Calculated properties

r²SCAN run on K2Sn3O7 (space group Pnma) finished: volume of the unit cell (48 atoms) = 675.4 Å³
r²SCAN run on RbBaSiO3(OH) (space group P2_1) finished: cell volume = 253.4 Å³, number of formula units Z = 2
r2SCAN+D4 run on ZrTe4Se (space group Cmcm) finished: cell volume (Z = 4) = 791.5 Å³
PET-OMAD-S (machine-learned potential) run on Li2AuCuCd4 (space group R3m) finished: volume of the conventional unit cell (hexagonal axes) = 404.5 Å³, number of formula units Z = 3
SevenNet-0 (machine-learned potential) run on BaAl2ZrO6 (space group P4/mmm) finished: unit cell volume (10 atoms) = 108.9 Å³
HSE06+D3(BJ) run on Si3GeTe4I4 (space group P1) finished: unit cell volume = 401.3 Å³, number of formula units Z = 1, volume per atom = 33.44 Å³
GGA-PBEsol run on Ni9Ga3BC2 (space group P-3m1) finished: unit-cell volume (15 atoms) = 157.9 Å³
BLYP run on TiNb2 (space group Cmcm) finished: volume of the conventional unit cell (12 atoms) = 220.3 Å³
GGA-PBE run on In2Te3 (space group Imm2) finished: volume of the unit cell = 382.5 Å³, number of formula units Z = 2
r²SCAN run on YPO4 (space group Cmcm) finished: unit-cell volume (Z = 4) = 290.4 Å³
SevenNet-0 (machine-learned potential) run on BaSr2GaO (space group P4/mmm) finished: unit-cell volume = 146.1 Å³, number of atoms in the cell = 5
PET-OMat-S (machine-learned potential) run on Pb2Sn2S3Te (space group Pmm2) finished: cell volume = 228.0 Å³, number of formula units Z = 1, volume per atom = 28.50 Å³
HSE run on RhGa3 (space group P4_2/mnm) finished: cell volume V = 276.3 Å³, number of atoms in the cell = 16, volume per atom = 17.27 Å³
rev-vdW-DF2 run on Si2Te3 (space group P-31m) finished: volume of the conventional unit cell = 282.2 Å³, number of atoms in the cell = 10
rVV10 run on WNbS2Te2 (space group P3m1) finished: unit-cell volume (Z = 1) = 139.7 Å³
GGA-PBE run on CuP2 (space group P21/c) finished: unit cell volume = 195.7 Å³, number of formula units Z = 4, volume per atom = 16.31 Å³
r²SCAN run on Mg4IrAuSn2 (space group P-6m2) finished: cell volume V (Z = 1) = 159.6 Å³, volume per atom = 19.96 Å³
rev-vdW-DF2 run on TiTaSb (space group I4/mmm) finished: volume of the conventional unit cell = 236.3 Å³, number of atoms in the cell = 12, volume per atom = 19.69 Å³
PET-MAD-S 1.6 (machine-learned potential) run on YRh2Zn2 (space group P4/mbm) finished: unit cell volume = 159.2 Å³, number of atoms in the cell = 10, volume per atom = 15.92 Å³
r2SCAN+rVV10 run on SiSTe (space group R-3m) finished: unit cell volume (hexagonal axes, Z = 6) = 408.8 Å³
HSE run on NaLaBi2O6 (space group R3) finished: volume of the conventional unit cell (hexagonal axes, 30 atoms) = 462.2 Å³
LDA run on In2SeS (space group P-3m1) finished: volume of the unit cell = 216.4 Å³, number of formula units Z = 2
r2SCAN+rVV10 run on Mg4Te3S (space group R3m) finished: volume of the unit cell (hexagonal axes, 24 atoms) = 730.6 Å³
SevenNet-l3i5 (machine-learned potential) run on Li2TaNbO6 (space group R3) finished: unit cell volume (hexagonal axes) = 330.5 Å³, number of formula units Z = 3, volume per atom = 11.02 Å³
GGA-PBE run on alpha-quartz GeO2 (space group P3_121) finished: unit-cell volume (Z = 3) = 126.3 Å³
r2SCAN+D4 run on alpha-ZrNI (space group Pmmn) finished: unit-cell volume = 147.8 Å³, number of atoms in the cell = 6
GGA-PBEsol run on La5NO2Se4 (space group C2/m) finished: conventional cell volume = 1103 Å³, number of formula units Z = 4
MS2 run on RbY2TlSe4 (space group P-6m2) finished: unit cell volume (Z = 1) = 236.5 Å³
r2SCAN+rVV10 run on cotunnite-type SrCl2 finished: conventional cell volume (Z = 4) = 303.7 Å³
r²SCAN run on Co2Pt8Si (space group P4/mmm) finished: volume of the unit cell (Z = 1) = 162.9 Å³
rVV10 run on Sn3O4 (space group P2_1/c) finished: volume of the conventional unit cell = 241.1 Å³, number of atoms in the cell = 14
r2SCAN+U run on Cd3Cr2O6 (space group C2/m) finished: volume of the conventional unit cell = 266.9 Å³, number of formula units Z = 2